According to r2SCAN+rVV10, WTe2/Mo0.25W0.75S2 bilayer has an Eb of 17.7 meV Å⁻², an interlayer separation of 3.66 angstrom and an interfacial dipole of -0.0887 eV.
At the r2SCAN+rVV10 level, PtO2/HfS3 bilayer shows an Eb of 16.56 meV Å⁻², an interlayer separation of 3.004 angstrom and an interfacial dipole of 0.165 eV.
At the r2SCAN+rVV10 level, InSe/GaSe bilayer shows an Eb of 11.74 meV Å⁻², an interlayer separation of 3.525 angstrom and an interfacial dipole of 0.042 eV.
According to r2SCAN+rVV10, InOBr/PtTeSe bilayer has an Eb of 11.5 meV Å⁻², an interlayer separation of 3.41 angstrom and an interfacial dipole of -0.0444 eV.
According to r2SCAN+rVV10, Mo0.75W0.25S2/WTe2 bilayer has an Eb of 17.75 meV Å⁻², an interlayer separation of 3.641 angstrom and an interfacial dipole of 0.117 eV.
According to r2SCAN+rVV10, CaFI/HfSeS bilayer has an Eb of 11.1 meV Å⁻², an interlayer separation of 3.61 angstrom and an interfacial dipole of -0.0582 eV.
According to r2SCAN+rVV10, MoSi2N4/HfSeS bilayer has an Eb of 16.8 meV Å⁻², an interlayer separation of 3.29 angstrom and an interfacial dipole of -0.0932 eV.
At the r2SCAN+rVV10 level, CdI2/GeSe bilayer shows an Eb of 13.9 meV Å⁻², an interlayer separation of 3.54 angstrom and an interfacial dipole of -0.107 eV.
At the r2SCAN+rVV10 level, WSTe on MoSeS (remark: unreliable, as it has next to no gap) shows an Eb of 18.63 meV Å⁻², an interlayer separation of 3.634 angstrom and an interfacial dipole of -0.331 eV.
According to r2SCAN+rVV10, PdS2/HfSe2 bilayer has an Eb of 14.83 meV Å⁻², an interlayer separation of 3.265 angstrom and an interfacial dipole of -0.053 eV.
According to r2SCAN+rVV10, ZnPS3 on MoS2 has an Eb of 16.0 meV Å⁻², an interlayer separation of 3.41 angstrom and an interfacial dipole of -0.0973 eV.
At the r2SCAN+rVV10 level, MoSi2N4 on WTeSe shows an Eb of 19.37 meV Å⁻², an interlayer separation of 3.424 angstrom and an interfacial dipole of -0.136 eV.
According to r2SCAN+rVV10, TiNBr/arsenene bilayer (remark: unreliable, as it has next to no gap) has an Eb of 10.71 meV Å⁻², an interlayer separation of 3.612 angstrom and an interfacial dipole of 0.228 eV.
At the r2SCAN+rVV10 level, Bi2Te2S/SnS2 bilayer shows an Eb of 13.05 meV Å⁻², an interlayer separation of 3.557 angstrom and an interfacial dipole of -0.073 eV.
According to r2SCAN+rVV10, WS2 on WSeS has an Eb of 17.8 meV Å⁻², an interlayer separation of 3.40 angstrom and an interfacial dipole of -0.00569 eV.
At the r2SCAN+rVV10 level, MgAl2S4 on antimonene shows an Eb of 10.80 meV Å⁻², an interlayer separation of 3.772 angstrom and an interfacial dipole of -0.132 eV.